r2SCAN+U gives Ni(NO3)2 (R-3, No. 148) an electron effective mass in the ab plane of 27 mₑ and an electron mass parallel to the c-axis of 24 mₑ.

r2SCAN+U predicts that CrVO4-type TiPO4 has an a-axis electron effective mass of 4.1 mₑ, an electron effective mass along b of 4.2 mₑ and an electron mass parallel to the c-axis of 9.7 mₑ.

r2SCAN+rVV10 predicts that EuLuCuTe3 (Cmcm, No. 63) has an a-axis electron effective mass of 0.32 mₑ, an electron mass parallel to the c-axis of 0.93 mₑ and an electron effective mass along b of 1.3 mₑ.

DFT (r2SCAN) gives EuGe(PO4)2 (C2/m, No. 12) an electron effective mass along b of 0.46 mₑ, an electron effective mass along a direction 10° from [10−1] of 0.64 mₑ and an electron effective mass along a direction 6° from [101] of 0.79 mₑ.

r2SCAN+U gives triclinic perovskite BiNiO3 an electron effective mass at 21° from the a axis of 1.2 mₑ, a m_e* (10° from c*) of 1.6 mₑ and an effective mass of electrons (22° from the normal to the a–c plane) of 2.8 mₑ.

r2SCAN+U gives Na2Co(SeO4)2·2H2O (P-1) an electron effective mass at 7° from the a axis of 0.56 mₑ, a m_e* at 26° from b of 0.61 mₑ and a m_e* (14° from c*) of 0.63 mₑ.

r2SCAN+rVV10 gives C24H36N2NiO8 (P1, No. 1) an a-axis electron effective mass of 27 mₑ.

r2SCAN+rVV10 gives Ca3HgBr8 (R-3m, No. 166) an electron effective mass in the ab plane of 0.39 mₑ and an electron mass parallel to the c-axis of 0.54 mₑ.

DFT (r2SCAN) gives BaMgB2O5 (P21/c) a m_e* (15° from c*) of 0.47 mₑ, an electron effective mass at 15° from the a axis of 0.49 mₑ and an electron effective mass along b of 0.71 mₑ.

DFT (r2SCAN) gives BaAgB3S6 (Cc) an electron effective mass along b of 1.8 mₑ, an effective mass of conduction electrons along a direction inclined 5° to the reciprocal lattice vector a* of 2.3 mₑ and a m_e* (5° from [001]) of 6.3 mₑ.

r2SCAN+rVV10 predicts that Rb2PbHfTe4 (P2/m) has an electron effective mass along b of 0.19 mₑ and an electron effective mass along [101] of 1.6 mₑ.

r2SCAN+rVV10 predicts that C17H15BrO3 (P-1, No. 2) has an electron effective mass along a direction 5° from [110] of 19 mₑ, an electron effective mass along a direction 13° from [10−1] of 24 mₑ and an electron effective mass along a direction 19° from [1−11] of 41 mₑ.

DFT (r2SCAN) gives poitevinite (CuSO4·H2O) an electron effective mass at 4° from the a axis of 25 mₑ.

DFT (r2SCAN) gives SrThN2 (R-3m) an electron effective mass in the ab plane of 0.47 mₑ and an electron mass parallel to the c-axis of 0.43 mₑ.

r2SCAN+rVV10 gives CsK2LiCl4 (Cmcm) an electron mass parallel to the c-axis of 0.45 mₑ, an a-axis electron effective mass of 0.45 mₑ and an electron effective mass along b of 0.47 mₑ.

r2SCAN+rVV10 gives C28H20Br2HgN8O2 (P-1, No. 2) an a-axis electron effective mass of 2.2 mₑ and a m_e* (2° from [001]) of 31 mₑ.

r2SCAN+U gives ZnNiTcO4 (P1) an electron effective mass along a direction 16° from [10−1] of 3.9 mₑ, a m_e* (13° from c*) of 6.0 mₑ and an electron effective mass along a direction 21° from [1−10] of 10 mₑ.

r2SCAN+U predicts that AgBiCo2F8 (Cmmm, No. 65) has an electron effective mass along b of 0.89 mₑ, an electron mass parallel to the c-axis of 1.2 mₑ and an a-axis electron effective mass of 1.6 mₑ.

DFT (r2SCAN) gives AgAlSeS (I2_12_12_1, No. 24) an electron mass parallel to the c-axis of 0.21 mₑ, an electron effective mass along b of 0.22 mₑ and an a-axis electron effective mass of 0.23 mₑ.

DFT (r2SCAN) gives BaPO3F (P21/c) an electron effective mass along a direction 2° from [101] of 0.47 mₑ, an electron effective mass along b of 0.50 mₑ and an electron effective mass along a direction 3° from [10−1] of 0.51 mₑ.

DFT (r2SCAN) predicts that PbPu(BO3)2 (R-3, No. 148) has an electron effective mass in the ab plane of 37 mₑ and an electron mass parallel to the c-axis of 24 mₑ.

DFT (r2SCAN) predicts that Ca2MgNpN4 (I4/mmm, No. 139) has an electron effective mass in the ab plane of 2.0 mₑ.

r2SCAN+U predicts that Na2PbNiF6 (C2/m, No. 12) has an effective mass of conduction electrons along a direction inclined 12° to the reciprocal lattice vector a* of 2.1 mₑ, an electron effective mass along b of 3.0 mₑ and a m_e* (12° from [001]) of 9.5 mₑ.

DFT (r2SCAN) gives Rb2Mg(SO4)2·6H2O (P2_1/c, No. 14) a m_e* (3° from [001]) of 0.51 mₑ, an effective mass of conduction electrons along a direction inclined 3° to the reciprocal lattice vector a* of 0.52 mₑ and an electron effective mass along b of 0.54 mₑ.

DFT (r2SCAN) gives CsCd(NO2)3 (R3) an electron effective mass in the ab plane of 19 mₑ and an electron mass parallel to the c-axis of 24 mₑ.

DFT (r2SCAN) predicts that AgInGe2O6 (C2/c) has a m_e* (22° from c*) of 0.26 mₑ, an electron effective mass along a direction 3° from [10−1] of 0.31 mₑ and an electron effective mass along b of 0.32 mₑ.

DFT (r2SCAN) gives Sr2CuF7 (C2/c) an electron effective mass along a direction 23° from [101] of 2.0 mₑ and an electron effective mass along a direction 12° from [10−1] of 5.0 mₑ.

r2SCAN+rVV10 predicts that CsTbSiS4 (P2_12_12_1, No. 19) has an electron effective mass along b of 0.85 mₑ and an a-axis electron effective mass of 1.4 mₑ.

r2SCAN+rVV10 gives RbNaTlSb (R3m, No. 160) an electron effective mass in the ab plane of 0.31 mₑ and an electron mass parallel to the c-axis of 0.45 mₑ.

r2SCAN+rVV10 gives V(SO4)2Cl (C2/m, No. 12) an electron effective mass along b of 1.6 mₑ and an a-axis electron effective mass of 2.5 mₑ.

r2SCAN+U+rVV10 gives MgCr2F12 (P-1, No. 2) an effective mass of electrons (11° from the normal to the a–c plane) of 6.2 mₑ and an electron effective mass at 11° from the a axis of 9.4 mₑ.

DFT (r2SCAN) predicts that K2NHS2O6 (C2/c, No. 15) has an electron effective mass along a direction 21° from [101] of 0.54 mₑ, an electron effective mass along b of 0.57 mₑ and an electron effective mass along a direction 9° from [10−1] of 0.58 mₑ.